the indium yttrium nitride In5YN6 (space group P31m) was studied in SCAN, where its volume of the unit cell (12 atoms) equals 191.5 Å³ and its volume per atom equals 15.96 Å³.

the La-Zn-Ga compound La3Zn3Ga2 (space group Cmcm) was studied in r2SCAN meta-GGA, where its cell volume V (Z = 4) equals 759.0 Å³ and its volume per atom equals 23.72 Å³.

Ag2AsCl5 (space group P1) was studied in r2SCAN+rVV10, where its unit cell volume (Z = 1) equals 195.0 Å³.

Ca1 Cu2 Se4 Si1 (space group I-42m) was studied in PBEsol+U+D4, where its cell volume (Z = 2) equals 352.3 Å³.

the magnesium tin zinc oxide MgSnZn2O4 (space group Pmm2) was studied in rVV10, where its volume of the conventional unit cell (8 atoms) equals 114.8 Å³ and its volume per atom equals 14.35 Å³.

Within BEEF-vdW, the lead tin selenide PbSnSe2 (space group P4/mmm) is found to have a volume of the unit cell (Z = 1) of 119.7 Å³.

the Ti-Ga compound Ti2Ga (space group P63/mmc) was studied in DFT (PBE), where its volume of the unit cell (Z = 2) equals 97.20 Å³.

the rubidium gold selenide RbAuSe (space group Pmma) was studied in r2SCAN meta-GGA, where its unit cell volume (Z = 2) equals 194.8 Å³.

hexagonal close-packed V was studied in AM05, where its unit-cell volume equals 26.61 Å³ and its number of atoms in the cell equals 2.

Within MACE-MPA-0 (machine-learned potential), Mg3CdZn4Te8 (space group Pm) is found to have a unit cell volume of 520.8 Å³ and a number of atoms in the cell of 16.

Within SevenNet-0 (machine-learned potential), Hf2TiCrN4 (space group I-4m2) is found to have a unit-cell volume of 169.3 Å³ and a number of atoms in the cell of 16.

the indium gallium aluminum antimonide InGaAl3Sb5 (space group Imm2) was studied in r2SCAN+SOC, where its volume of the conventional unit cell equals 608.1 Å³, its number of atoms in the cell equals 20 and its volume per atom equals 30.40 Å³.

Within r2SCAN+rVV10, the bismuth gold scandium oxide BiAuSc2O6 (space group I4/mcm) is found to have a unit-cell volume (40 atoms) of 492.8 Å³.

Ag3Br5 (space group C2/m) was studied in PET-OMat-S (machine-learned potential), where its unit cell volume equals 496.0 Å³, its number of formula units Z equals 2 and its volume per atom equals 31.00 Å³.

Within r2SCAN+rVV10, the potassium yttrium telluride KYTe2 (space group R-3m) is found to have a cell volume (hexagonal axes) of 419.4 Å³ and a number of formula units Z of 3.

Within r2SCAN meta-GGA, the iridium telluride IrTe (space group P63/mmc) is found to have a unit-cell volume of 81.08 Å³, a number of atoms in the cell of 4 and a volume per atom of 20.27 Å³.

Within rVV10, the tungsten molybdenum oxide WMoO6 (space group Pm) is found to have a unit cell volume of 102.9 Å³ and a number of formula units Z of 1.

Al1 C3 N1 Sn3 (space group Pm) was studied in PET-OMat-S (machine-learned potential), where its cell volume (8 atoms) equals 120.5 Å³.

Within r2SCAN meta-GGA, Hf1 O4 Si1 (space group Imm2) is found to have a cell volume V of 560.9 Å³ and a number of atoms in the cell of 24.

Within DFT (PBEsol), the calcium chromium oxide CaCrO4 (space group I41/amd) is found to have a unit cell volume of 324.8 Å³ and a number of formula units Z of 4.

orthorhombic LuFeO3 (space group Pnma) was studied in HSE06+D3, where its unit cell volume (Z = 4) equals 214.6 Å³.

the copper tungsten sulfide CuWS4 (space group P2/c) was studied in r2SCAN meta-GGA, where its volume of the unit cell (Z = 2) equals 221.0 Å³.

Ge4 Mg2 S1 Se3 Te2 (space group Cm) was studied in DFT (PBEsol), where its unit cell volume (24 atoms) equals 543.4 Å³.

the Mg-Nb-Pd compound Mg2NbPd3 (space group P4/mmm) was studied in AM05, where its cell volume equals 93.10 Å³ and its number of atoms in the cell equals 6.